Simulation summary

OFR2 run on WHf2N3 [I4/mmm, No. 139] finished: unit cell volume = 132.2 Å³, number of formula units Z = 2